DFT results

Compound  Space group  Case  Functional  Remark  Result  observed
orthorhombic copper cadmium germanium sulfide  -  Mg_Cu defect, in the growth limit that most favours this defect  r2SCAN with HSE06 band edges  further charges may be stable  ΔH_f (E_F = E_VBM + E_g/2) 0.64 eV  -
YSc3Se6  P2_1/m  -  r2SCAN shifted to the HSE06 gap  -  RI at 589 nm (vibration direction 20° from a) 3.21; n(589 nm) at 43° from c 3.35; b-axis refractive index at 589 nm 3.43  -
bismuth(III) telluride  P-3m1  -2% biaxial strain parallel to (0001)  PBE0  -  calculated band gap 1.81 eV  unstrained Bi2Te3 (phase not stated): band gap 0.15 eV (approximate value)
ytterbium trifluoride  Pnma  (010) surface plane, thickness t = 10.1 Å  r²SCAN  -  workfunction 8.55 eV  -
MnSeO4·5H2O  P-1  (100) surface plane, top layer O, then H and SeO2H2, from the bulk band edges  r2SCAN+U+rVV10  -  CBM depth below vacuum 3.85 eV  -
C14H11BrN2O4  P-1  -  r2SCAN+rVV10  -  energy above the convex hull 369 meV per atom; cohesion energy 5.02 eV per atom; crystal density 1.85 g/cm3  -
purple plague (AuAl2)  Fm-3m  inner-shell 2p electrons of Al atoms, reference: aluminium, in space group 225  r²SCAN  -  binding energy relative to the Fermi level 72.93 eV; chemical shift of the core level 0.23 eV; core-level shift excluding final-state screening 0.08 eV; screening contribution to ΔE_B 0.15 eV  -
Tl2HfI6  R-3  -  r2SCAN+rVV10  -  E(VB) − E(VB−1) 0.11 eV  -
CdC2O2N2H6I2  P-1  -  r2SCAN+rVV10  -  calculated direct band gap with SOC 3.46 eV  -
Heusler Ru2TiSn  Fm-3m  As on Sn's site, in the growth that favours it most  r2SCAN with HSE06 band edges  further charges may be stable  ΔH_f (E_F = E_VBM + E_g/2) 0.68 eV  -
Ta4WRh  P4/mmm  -  r²SCAN  -  imaginary dielectric function ε_2 (interband only) at 3 eV 16; imaginary dielectric function ε_2 (interband only) at 5 eV 15  -
Fe6AlB2  Immm  -  r²SCAN  -  cell volume per atom 10.3 Å³ per atom  -
YMgZn0.476Al0.524  P-62m  random alloy  r²SCAN  -  cell volume per atom 23.2 Å³ per atom  -
CrTa3Se8  P-6m2  -  r2SCAN+rVV10  -  NN Cr–Se separation 2.50 angstrom; NN Ta–Se separation 2.59 angstrom  -
NiTi4Te8  C2/m  -  HSE  -  magnitude of the largest Ni magnetic moment within atomic spheres 1.17 μB; magnitude of the largest Ti magnetic moment within atomic spheres 0.72 μB  -
AgCu4F7  Imm2  -  r²SCAN  -  ΔE_f -1.48 eV per atom  -
bixbyite indium sesquioxide  Ia-3  Si_In–Zn_In center  HSE  the host may rearrange around Si_In–Zn_In(+2); the host may rearrange around Zn_In(+1)  pairing energy (Fermi level at the host's own trapped hole's level, > 0 is attractive) 0.50 eV  -
C6H9N5Pd  P-1  -  HSE  -  calculated min. direct gap 4.66 eV; calculated band gap with SOC 4.62 eV  -
VCuAl  P4/nmm  -  PET-OMAD-S (machine-learned potential)  -  c44 85.45 GPa; polycrystalline Poisson's ratio ν (Hill average) 0.321  -
RaSb2O6  P-31m  -  r²SCAN  -  cell volume per atom 16.4 Å³ per atom  -
Ca7Ag3N2  Cmmm  -  r²SCAN  -  stiffness coefficient c11 90.3 GPa; stiffness coefficient c12 30.3 GPa; stiffness coefficient c13 27.3 GPa; stiffness coefficient c22 69.5 GPa; stiffness coefficient c23 25.3 GPa; stiffness coefficient c33 94.4 GPa  -
BaSrPt2Sn4  Amm2  -  r²SCAN  -  DOS at E_F with SOC 0.36 per eV per atom  -
h-boron nitride  -  C_B–V_B center  HSE  v_B can rearrange into a lower defect  pairing energy ((C_B–V_B)^0 formed from C_B^+1 + V_B^-1, > 0 is attractive) 1.66 eV; pairing energy ((C_B–V_B)^-1 formed from C_B^0 + V_B^-1, > 0 is attractive) 2.68 eV; pairing energy ((C_B–V_B)^-2 formed from C_B^0 + V_B^-2, > 0 is attractive) 2.55 eV  -
SiN2  Pa-3  -  harmonic phonons in HSE06 (as a correction to r2SCAN's)  -  lowest ω_opt(Γ) from HSE06 (< 0 if imaginary) 420 cm-1; highest Γ-point phonon frequency without LO-TO splitting (HSE06) 1085 cm-1; ω_min of primitive-cell-doubling phonons (HSE06, negative if imaginary) 313 cm-1; largest imaginary phonon frequency (HSE06, given as negative, 0 if none) 0 cm-1; upper limit of the phonon spectrum calculated with HSE06 1086 cm-1; ⟨ω_ph⟩ (HSE06) 686 cm-1  -